Simulation summary

DFT (r2SCAN) predicts that Th2IrPt3Ge4 (P4mm) has a conventional cell volume (Z = 1) of 189.0 Å³.

DFT (PBE) gives monoclinic ordered Hf₀.₂₅Zr₀.₇₅Se₂ (Pm) a conventional cell volume (12 atoms) of 287.0 Å³.

WC predicts that monoclinic Hf1 O7 Ti1 Y2 (Cm) has a conventional cell volume (22 atoms) of 336.7 Å³.

DFT-LDA predicts that cubic Al1 Cu2 Ru1 (Fm-3m) has a conventional cell volume (Z = 4) of 194.9 Å³ and a volume per atom of 12.18 Å³.